Calculated properties

tetragonal Mg2Zn3Se5 (magnesium zinc selenide) (#119); PBEsol; unit-cell volume: 476.5 Å³; number of formula units Z: 2; volume per atom: 23.82 Å³
Ni2CoGa (F-43m); r2SCAN; unit cell volume: 181.5 Å³; number of formula units Z: 4
tetragonal intermetallic Mg4Pd3In (#123); r2SCAN; volume of the unit cell: 136.4 Å³; number of atoms in the cell: 8; volume per atom: 17.06 Å³
cubic Ga4O (gallium oxide) (#215); rev-vdW-DF2; unit cell volume (Z = 1): 89.43 Å³
cubic MgTe (magnesium telluride) (#216); r2SCAN; conventional cell volume (Z = 4): 270.5 Å³
SnCdS2 (P4/mmm); rVV10; unit-cell volume (Z = 1): 93.01 Å³; volume per atom: 23.25 Å³
Pb2AlTaO6 (Pmm2); PBEsol; unit cell volume: 121.7 Å³; number of formula units Z: 1
Hg5GaP2O (Pna21); r²SCAN+rVV10; unit cell volume (72 atoms): 1599 Å³
tetragonal TiTaO4 (titanium tantalum oxide) (#115); MACE-MPA-0 (machine-learned potential); cell volume V (Z = 1): 63.23 Å³; volume per atom: 10.54 Å³
orthorhombic CoAuInSb (cobalt gold indium antimonide) (#31); PBEsol; unit cell volume: 154.4 Å³; number of atoms in the cell: 8; volume per atom: 19.30 Å³
hexagonal Mg3HgO4 (magnesium mercury oxide) (#187); r²SCAN-L; unit cell volume (8 atoms): 104.1 Å³
B2NP (P3m1); MACE-MPA-0 (machine-learned potential); unit-cell volume: 36.26 Å³; number of formula units Z: 1
monoclinic intermetallic Ag3Cu2 (#12); PET-OMAD-S (machine-learned potential); unit cell volume (10 atoms): 145.8 Å³; volume per atom: 14.58 Å³
Sr3In4O9 (R3); SevenNet-0 (machine-learned potential); volume of the conventional unit cell (hexagonal axes): 731.6 Å³; number of formula units Z: 3; volume per atom: 15.24 Å³
tetragonal intermetallic Fe4Co3Mn (#123); MACE-MPA-0 (machine-learned potential); volume of the conventional unit cell: 92.72 Å³; number of atoms in the cell: 8
rhombohedral Mn2Fe3Sb(PO4)6 (#146); r²SCAN+U; unit cell volume (hexagonal axes, Z = 3): 1347 Å³
tetragonal CdIn2S4 (cadmium indium sulfide) (#111); PBEsol; unit-cell volume: 176.3 Å³; number of atoms in the cell: 7
Na2WF4Cl2 (P4/mmm); PBEsol (remark: doubtful: it relaxed to a cell whose proportions differ from the given one's by over 8%); unit cell volume: 168.1 Å³; number of atoms in the cell: 9; volume per atom: 18.68 Å³
C3H5N7O5 (P21); r²SCAN+rVV10; unit cell volume (40 atoms): 377.2 Å³; volume per atom: 9.430 Å³
PtCo2Si6 (P-3m1); rev-vdW-DF2; unit cell volume (9 atoms): 124.6 Å³
orthorhombic ZnGeSbP (#17); r²SCAN+rVV10; unit cell volume: 752.0 Å³; number of atoms in the cell: 32
orthorhombic intermetallic Zr2PtCuAl4 (#38); r²SCAN+SOC; cell volume V (Z = 2): 266.2 Å³
monoclinic KTl3Th2Te6 (potassium thallium thorium telluride) (#12); r²SCAN+rVV10; conventional cell volume: 898.6 Å³; number of formula units Z: 2; volume per atom: 37.44 Å³
triclinic I5Br2Cl (#1); r²SCAN+D4; cell volume: 325.9 Å³; number of atoms in the cell: 8; volume per atom: 40.74 Å³
monoclinic HfMoV2O8 (hafnium molybdenum vanadium oxide) (#3); CHGNet 0.3.0 (machine-learned potential); unit cell volume: 153.2 Å³; number of atoms in the cell: 12
rutile TiO2; PBEsol+U; unit cell volume (Z = 2): 63.98 Å³
monoclinic CsAsCl4 (#14); r2SCAN; unit cell volume (Z = 4): 795.4 Å³; volume per atom: 33.14 Å³
orthorhombic GaAl2P2As (#44); PBEsol; cell volume (Z = 2): 253.6 Å³
rhombohedral AgInSTe (#160); PBEsol; volume of the conventional unit cell (hexagonal axes, Z = 3): 270.7 Å³; volume per atom: 22.56 Å³
monoclinic In2Al2N3P (#5); PET-OMAD-S (machine-learned potential); unit cell volume (16 atoms): 236.1 Å³
tetragonal LiCuO (lithium copper oxide) (#139); r²SCAN+D3(BJ); unit-cell volume (Z = 8): 263.2 Å³
Ca4Po3Te (Pm-3m); r²SCAN+D3(BJ)-ATM; unit cell volume: 269.6 Å³; number of atoms in the cell: 8